DFT results

Nb4Si (niobium silicide) in P4/nmm, No. 129 by r2SCAN => cell volume per atom 17.1 Å^3/atom
Rh2Sn3S3 (rhodium tin sulfide) in R-3, No. 148 by r2SCAN+rVV10 => cell volume per atom 20.6 Å^3/atom